Computed values

ordered HgTe0.5Se0.5 (space group R3m) was studied in r2SCAN+rVV10, where its solar absorptance of an opaque sample equals 66 %, its luminous transmittance of a 10 nm thick film equals 40 %, its spectral extent of optical hyperbolicity equals 0.00 eV and its interband ε_2 averaged over 800–2500 nm equals 4.3. Within r2SCAN, BaCaPd2As2 (space group P-3m1) is found to have an EFG V_zz (Ba) of -7.97 ×10²¹ V/m², a barium electric field gradient (EFG) asymmetry parameter of 0.00, a magnitude of e²qQ/h at the Ba site of 45.5 MHz, a maximum barium nuclear quadrupole resonance (NQR) frequency of 22.8 MHz, an EFG V_zz (Ca) of -0.46 ×10²¹ V/m² and a calcium electric field gradient (EFG) asymmetry parameter of 0.00.